Computed values

LuAcPt in P4/nmm, no. 129
functional: r²SCAN+rVV10
cell volume: 166.0 Å³
number of atoms in the cell: 6

SnSrTi2O6 in Fm-3m, no. 225
functional: MACE-MPA-0+D3(BJ) (machine-learned potential)
cell volume (40 atoms): 482.4 Å³
volume per atom: 12.06 Å³

rocksalt zirconium carbide in Fm-3m, no. 225
functional: SevenNet-0 (machine-learned potential)
cell volume: 105.3 Å³
number of atoms in the cell: 8
volume per atom: 13.17 Å³

Sr12Ca3Mg in P4/mmm, no. 123
functional: r²SCAN
cell volume: 821.6 Å³
number of formula units Z: 1

BaNbS4 in C2/c, no. 15
functional: r²SCAN+rVV10
cell volume: 604.3 Å³
number of formula units Z: 4

RbAu4In6 in P-6m2, no. 187
functional: r²SCAN
cell volume: 259.6 Å³
number of atoms in the cell: 11

Tl2NbSe2 in R3m, no. 160
functional: r²SCAN+rVV10
cell volume (hexagonal axes, 15 atoms): 363.9 Å³

AlBAs2 in Cm, no. 8
functional: PBEsol
cell volume (24 atoms): 450.7 Å³

Ag2InBS4 in I-4, no. 82
functional: optPBE-vdW
cell volume: 334.5 Å³
number of atoms in the cell: 16

Sc3Te2Se in P-3m1
functional: r²SCAN
cell volume: 143.1 Å³
number of formula units Z: 1
volume per atom: 23.85 Å³

PtCdAg2 in P-6m2, no. 187
functional: LDA
cell volume (4 atoms): 64.92 Å³
volume per atom: 16.23 Å³

La2AlIrO6 in P21/c, no. 14
functional: PBEsol
cell volume: 232.6 Å³
number of formula units Z: 2

4H-Au in P63/mmc
functional: EAM (force field)
cell volume: 67.90 Å³
number of atoms in the cell: 4
volume per atom: 16.97 Å³

Ir2AgAuSn8 in I4/mmm, no. 139
functional: HISS
cell volume (24 atoms): 547.3 Å³

α-silicon nitride
functional: PET-OMat-S (machine-learned potential)
cell volume (28 atoms): 298.7 Å³
volume per atom: 10.67 Å³

α-tin monosulfide in Pnma, no. 62
functional: rVV10
cell volume: 207.1 Å³
number of formula units Z: 4
volume per atom: 25.89 Å³

NaCl-type strontium oxide
functional: PBE+D3
cell volume: 136.6 Å³
number of formula units Z: 4
volume per atom: 17.07 Å³

Ag2HgGeTe2S2 in C2, no. 5
functional: PET-OMAD-S+D3(BJ) (machine-learned potential)
cell volume (Z = 2): 406.7 Å³

Sn2SSe in Pmn21, no. 31
functional: LDA
cell volume (8 atoms): 194.7 Å³
volume per atom: 24.33 Å³

CoPd3GeSi3 in Pm
functional: LDA
cell volume: 110.6 Å³
number of formula units Z: 1

Hf3Ti2N5 in R-3m
functional: SevenNet-0 (machine-learned potential)
cell volume (hexagonal axes): 326.1 Å³
number of atoms in the cell: 30
volume per atom: 10.87 Å³

PrCr2Al9 in P6/mmm
functional: PBE
cell volume (12 atoms): 214.3 Å³

SiO2N in I41/amd, no. 141
functional: r²SCAN
cell volume (64 atoms): 989.4 Å³

In2B2AsSb3 in P-4m2, no. 115
functional: MS1
cell volume: 195.1 Å³
number of formula units Z: 1
volume per atom: 24.39 Å³

SnSiGe2 in P3m1, no. 156
functional: PET-OMAD-S (machine-learned potential)
cell volume: 98.89 Å³
number of formula units Z: 1

InGaN2 in P3m1, no. 156
functional: PBEsol
cell volume: 53.59 Å³
number of formula units Z: 1
volume per atom: 13.40 Å³

MgLaScPt2 in F222, no. 22
functional: HSE12s
cell volume: 440.6 Å³
number of formula units Z: 4

Hg4Se3S in Cm, no. 8
functional: r²SCAN
cell volume: 458.7 Å³
number of atoms in the cell: 16

PaPtP in P-6m2, no. 187
functional: r²SCAN
cell volume: 56.88 Å³
number of formula units Z: 1
volume per atom: 18.96 Å³

TiGeMoO6 in P42nm, no. 102
functional: r²SCAN+U
cell volume (Z = 2): 187.7 Å³

Nb5Si in Cmmm, no. 65
functional: HSE06
cell volume: 204.5 Å³
number of atoms in the cell: 12
volume per atom: 17.04 Å³

PZT 50/50 in R3m, no. 160
functional: SevenNet-l3i5 (machine-learned potential)
cell volume (hexagonal axes, 30 atoms): 420.0 Å³